Simulation summary

| Formula | Space group | Case | Method | ΔE_sub [eV] |
|---|---|---|---|---|
| CdCu₂Yb₅ | Fmmm | substitutional Ta on the Yb site (3-fold site), 1 out of 20 | SevenNet-l3i5 (machine-learned potential) | 2.50 |